Simulation summary

r2SCAN+rVV10 gives PbGe2Te3 (space group Cmc21) a heat of formation of -0.14 eV per atom.
DFT-HSE06 gives a neutral missing Sn atom (v_Sn) (site 4 of 4) in ordered Si0.5Sn0.5 (space group P3m1) (32-atom cell, Sn-rich) (remark: doubtful: it includes the strain energy of another functional's geometry) a formation energy E_f of 3.71 eV.
DFT-r2SCAN gives InY2La3 (space group P-1) an energy above hull (E_hull) of 60 meV atom⁻¹, an atomisation energy per atom of 3.94 eV per atom and a density of 6.02 g/cm³.
DFT-r2SCAN predicts that AuFeTi2 (space group P4/mmm) has a Néel temperature TN of 859 K, a MFA critical temperature Tc of 1200 K, a Curie–Weiss temperature of 1020 K and a magnon bandwidth of 419 meV.
HSE06 + spin-orbit coupling gives BiSbTe3 (space group P21/m) an electrical conductivity per relaxation time σ/τ of the undoped material in its most conductive direction at 300 K of 0.0094 ×10¹⁸ per Ω m s, an electrical conductivity per relaxation time σ/τ of the undoped material in its most conductive direction at 600 K of 0.65 ×10¹⁸ per Ω m s, an electrical conductivity per relaxation time σ/τ of the undoped material in its most conductive direction at 900 K of 3.1 ×10¹⁸ per Ω m s, an undoped electrical conductivity over relaxation time along the second principal axis at 300 K of 0.0075 ×10¹⁸ per Ω m s, an undoped electrical conductivity over relaxation time along the second principal axis at 600 K of 0.47 ×10¹⁸ per Ω m s and an undoped electrical conductivity over relaxation time along the second principal axis at 900 K of 2.1 ×10¹⁸ per Ω m s.
r2SCAN+rVV10 predicts that GaGeSb (space group P-3m1) has a K0 of 58 GPa.
DFT-r2SCAN gives Zn2PbHgS3Se (space group Cm) (on the lattice of CdHgZn2S3Se) an effective mass of electrons of 0.23 mₑ.
r2SCAN + spin-orbit coupling gives H4N2SO2 (space group Fdd2) a SOC-corrected r2SCAN band gap of 6.13 eV.